Ni2Pt6Zn (P42/mnm) / DFT-r2SCAN / saturation magnetisation μ_0M_s: 0.24 T / electron spin polarisation at ε<sub>F</sub>: -38 %